Simulation summary

| Crystal | Symmetry | Theory | Result |
|---|---|---|---|
| CuBS2 | No. 14 | PBE | ρ 3.83 g/cm^3; energy relative to the most stable decomposition products 126 meV per atom; atomization energy per atom 4.20 eV atom⁻¹ |
| Mg3Ni4O8 | No. 166 | PBE+U | ρ 4.82 g/cm^3 |
| Sm3Pd3Sb4 | No. 220 | r²SCAN | ρ 8.72 g/cm^3; D(E_F) 0.703 per eV per atom |
| defect chalcopyrite zinc gallium telluride | - | PET-OMAD-S (machine-learned potential) | mean atomic volume 30 Å³ per atom |